We ran r2SCAN on IrPtGe6S2 in P-1 and found that its states at the Fermi level per eV per atom of its element (Ir 5d) is 0.20, its states at the Fermi level per eV per atom of its element (Pt 5d) is 0.084, its states at the Fermi level per eV per atom of its element (Ge 4s) is 0.030, its states at the Fermi level per eV per atom of its element (Ge 4p) is 0.34 and its states at the Fermi level per eV per atom of its element (S 3p) is 0.21.